Calculated properties

PdBaP (#187); PET-OMat-S (machine-learned potential); unit cell volume 74.66 Å³; number of atoms in the cell 3; volume per atom 24.89 Å³